Within DFT (r2SCAN), the (100) surface of CaPd4Ge2 [P42/mnm, no. 136] is found to have a specific surface energy of 1.3 J/m².
Within DFT (r2SCAN), the (110) surface of Rb2SiAs2 [Ibam, no. 72] is found to have a specific surface energy of 0.2 J/m².